Task: estimate the r²SCAN+U result for LiNbO3-type FeScO3.
Answer: magnetic moment 0.00 μB per formula unit

Task: estimate the r²SCAN+rVV10 result for SrBi2Te4 in R-3m, No. 166.
Answer: total magnetic moment per formula unit 0.00 μB

Q: What does DFT-r2SCAN give for TiBe2C2 in Pnnm, No. 58?
A: The net magnetic moment is 0.00 μB/formula unit.

Q: What does DFT-HSE06 give for Tl2ScInO4 in P2/m, No. 10?
A: The total magnetic moment is 0.00 μB per formula unit.

Task: estimate the r²SCAN+SOC result for HfCrRuAl in F-43m, No. 216.
Answer: net moment per formula unit 3.00 μB

Task: estimate the r²SCAN+U result for K2CuP2O7 in Pnma, No. 62.
Answer: net magnetic moment 0.00 μB/formula unit

Q: What does DFT-r2SCAN give for Bi3SnO7 in C2221, No. 20?
A: The magnetic moment is 0.00 μB per formula unit.

Q: What does DFT-PBEsol give for Nb3Fe2Co4Al3 in P-3m1?
A: The magnetic moment is 3.99 μB/formula unit.

Task: estimate the DFT-r2SCAN result for BaCoMnOS2 in Pmm2, No. 25.
Answer: total magnetic moment 0.00 μB per formula unit

Q: What does MS-PBEl give for Ce6Ga2ON in Fm-3m (remark: another spin order may be lower)?
A: The magnetic moment is 4.40 μB per formula unit.

Task: estimate the DFT-r2SCAN result for NaCuTiF7 in Imma, No. 74.
Answer: magnetic moment 0.00 μB/formula unit

Task: estimate the DFT-PBEsol result for Ta13W6Tl in P4/nmm, No. 129.
Answer: total magnetic moment 0.00 μB per formula unit

Task: estimate the DFT-PBEsol result for W2TiReS8 in P3m1.
Answer: net moment per formula unit 0.35 μB

Q: What does DFT-PBEsol give for Ca2Ir2Sn in C2/c, No. 15?
A: The total spin moment is 0.00 μB per formula unit.

Task: estimate the DFT-r2SCAN result for La5Ni2Al3 in Cmcm, No. 63.
Answer: net magnetic moment 0.00 μB/formula unit

Task: estimate the DFT-PBE result for Pd2Ni3Si3As6 in I-43m.
Answer: total spin moment 0.00 μB per formula unit

Q: What does DFT-r2SCAN give for Y3GaO6 in Cmc21?
A: The net magnetic moment is 0.00 μB/formula unit.

Task: estimate the DFT-r2SCAN result for La3Ni4Si4 in I4/mmm, No. 139.
Answer: total spin moment 0.00 μB/formula unit

Task: estimate the DFT-r2SCAN result for MnFe2AlC in C2/m, No. 12.
Answer: total spin moment per formula unit 0.00 μB

Task: estimate the DFT-r2SCAN result for Fe6Zn in R-3m, No. 166.
Answer: net moment 15.93 μB/formula unit

Task: estimate the DFT-r2SCAN result for Hf3AlC in Pm-3m.
Answer: total spin moment per formula unit 0.00 μB

Task: estimate the DFT-PBEsol result for Rb2FeF5 in P4/mmm, No. 123.
Answer: net magnetic moment 0.00 μB per formula unit

Q: What does DFT-HSE06 give for VAu2 in Immm, No. 71 (remark: not the ground state; doubtful: it relaxed to a cell whose proportions differ from the given one's by over 8%)?
A: The total spin moment is 2.74 μB/formula unit.

Q: What does PBEsol+SOC give for VMnFeMg in P4/nmm, No. 129 (remark: doubtful; another spin order may be lower)?
A: The magnetic moment is 3.42 μB per formula unit.